First-principles data

With r2SCAN, we obtain for Ir (space group R-3m) an ε″ (interband, 3 eV) of 28 and an ε″ (interband, 5 eV) of 7.1. With r2SCAN, we obtain for In<sub>5</sub>ZrSc<sub>4</sub> (space group #123) an ε″ (interband, 0.5 eV) of 47, an ε″ (interband, 0.75 eV) of 29, an ε″ (interband, 1 eV) of 24, an ε″ (interband, 1.25 eV) of 16, an ε″ (interband, 1.5 eV) of 15 and an ε″ (interband, 2 eV) of 17. Calculations on MnAuAl (space group P4/mmm) with r2SCAN yield an ε″ (interband, 3 eV) of 9.5 and an ε″ (interband, 5 eV) of 8.0. Calculations on Ag<sub>2</sub>PtPd (space group #160) with r2SCAN yield an ε″ (interband, 0.5 eV) of 31, an ε″ (interband, 0.75 eV) of 22, an ε″ (interband, 1 eV) of 24, an ε″ (interband, 1.25 eV) of 21, an ε″ (interband, 1.5 eV) of 18 and an ε″ (interband, 2 eV) of 14. Calculations on Ta5Nb4Al (space group C2/m) with r2SCAN yield an ε″ (interband, 0.5 eV) of 138, an ε″ (interband, 0.75 eV) of 93, an ε″ (interband, 1 eV) of 71, an ε″ (interband, 1.25 eV) of 50, an ε″ (interband, 1.5 eV) of 38 and an ε″ (interband, 2 eV) of 20. With r2SCAN, we obtain for ZnPt<sub>2</sub>Y (space group #166) an ε″ (interband, 3 eV) of 12 and an ε″ (interband, 5 eV) of 6.1. With r2SCAN, we obtain for Cr<sub>3</sub>Si<sub>4</sub> (space group #139) an ε″ (interband, 0.5 eV) of 17, an ε″ (interband, 0.75 eV) of 20, an ε″ (interband, 1 eV) of 27, an ε″ (interband, 1.25 eV) of 33, an ε″ (interband, 1.5 eV) of 18 and an ε″ (interband, 2 eV) of 14. Calculations on IrZr<sub>6</sub>P<sub>2</sub> (space group #189) with r2SCAN yield an ε″ (interband, 0.5 eV) of 72, an ε″ (interband, 0.75 eV) of 50, an ε″ (interband, 1 eV) of 36, an ε″ (interband, 1.25 eV) of 33, an ε″ (interband, 1.5 eV) of 31 and an ε″ (interband, 2 eV) of 23. With r2SCAN, we obtain for NiLuSi<sub>3</sub> (space group #65) an ε″ (interband, 3 eV) of 17 and an ε″ (interband, 5 eV) of 12. Calculations on Cu4AuSi (space group Imma) with r2SCAN yield an ε″ (interband, 0.5 eV) of 98, an ε″ (interband, 0.75 eV) of 57, an ε″ (interband, 1 eV) of 46, an ε″ (interband, 1.25 eV) of 27, an ε″ (interband, 1.5 eV) of 19 and an ε″ (interband, 2 eV) of 11. With r2SCAN, we obtain for Al<sub>5</sub>Ni<sub>2</sub>Ce (space group #71) an ε″ (interband, 0.5 eV) of 55, an ε″ (interband, 0.75 eV) of 42, an ε″ (interband, 1 eV) of 29, an ε″ (interband, 1.25 eV) of 23, an ε″ (interband, 1.5 eV) of 23 and an ε″ (interband, 2 eV) of 22. Calculations on Ga<sub>8</sub>Cu<sub>3</sub>Ni<sub>2</sub> (space group #65) with r2SCAN yield an ε″ (interband, 3 eV) of 15 and an ε″ (interband, 5 eV) of 7.8. Calculations on AgPd<sub>3</sub>Ba<sub>2</sub> (space group #166) with r2SCAN yield an ε″ (interband, 0.5 eV) of 18, an ε″ (interband, 0.75 eV) of 18, an ε″ (interband, 1 eV) of 27, an ε″ (interband, 1.25 eV) of 21, an ε″ (interband, 1.5 eV) of 16 and an ε″ (interband, 2 eV) of 15. Calculations on AlIn<sub>4</sub>Ag<sub>15</sub> (space group #123) with r2SCAN yield an ε″ (interband, 3 eV) of 5.8 and an ε″ (interband, 5 eV) of 3.7. With r2SCAN, we obtain for IrNi<sub>3</sub>Sc<sub>2</sub>Si<sub>4</sub> (space group #115) an ε″ (interband, 0.5 eV) of 25, an ε″ (interband, 0.75 eV) of 29, an ε″ (interband, 1 eV) of 23, an ε″ (interband, 1.25 eV) of 21, an ε″ (interband, 1.5 eV) of 22 and an ε″ (interband, 2 eV) of 15. With r2SCAN+rVV10, we obtain for La<sub>2</sub>CaP<sub>2</sub> (space group #127) an ε″ (interband, 3 eV) of 11 and an ε″ (interband, 5 eV) of 6.4.